First-principles data

Compound, Symmetry, Theory, Index of refraction at 589 nm
CaThV2O8, I-4m2, "r2SCAN with independent particles and HSE06's gap, at 589 nm", 2.07